First-principles data

- ScAlP (No. 139): r2SCAN+rVV10 unit cell volume 248.0 Å³, number of atoms in the cell 12
- ZrFe$_2$In$_5$ (No. 139): GGA-PBEsol unit cell volume (16 atoms) 297.4 Å³, volume per atom 18.59 Å³
- MgSi (P21/m): DFT-LDA unit cell volume (12 atoms) 218.8 Å³, volume per atom 18.23 Å³
- RbNaH2 (Amm2): DFT-LDA unit cell volume (24 atoms) 440.4 Å³
- TiPd$_6$Cu$_5$ (No. 65): r2SCAN meta-GGA unit cell volume 324.2 Å³, number of atoms in the cell 24, volume per atom 13.51 Å³
- RbNaNi$_2$Ir$_2$AlSi$_3$ (No. 99): r2SCAN+rVV10 unit cell volume 181.4 Å³, number of atoms in the cell 10
- CoRh$_6$Ir$_5$ (No. 71): r2SCAN meta-GGA unit cell volume 329.5 Å³, number of formula units Z 2
- Sc3Au4Sn4 (Immm): r2SCAN meta-GGA unit cell volume 477.6 Å³, number of atoms in the cell 22
- CuTaS$_3$ (No. 62): MACE-MPA-0 (machine-learned potential) unit cell volume (Z = 4) 412.7 Å³
- GaAlO2 (R-3m): SevenNet-l3i5 (machine-learned potential) unit cell volume (hexagonal axes) 135.6 Å³, number of formula units Z 3
- TaAg$_3$ (No. 187): TM unit cell volume 68.21 Å³, number of atoms in the cell 4
- Ga$_3$PSb$_2$ (No. 44): DFT-LDA unit cell volume 301.8 Å³, number of atoms in the cell 12, volume per atom 25.15 Å³
- PdNi$_3$In$_2$ (No. 187): MACE-MPA-0 (machine-learned potential) unit cell volume 100.1 Å³, number of atoms in the cell 6, volume per atom 16.68 Å³
- RbInBr2 (C2/c): GGA-PBEsol unit cell volume (Z = 4) 594.7 Å³
- dhcp aluminium (No. 194): GGA-PBEsol unit cell volume 64.98 Å³, number of atoms in the cell 4
- anticotunnite dilithium sulfide: HSE06 hybrid DFT unit cell volume (Z = 4) 170.7 Å³, volume per atom 14.22 Å³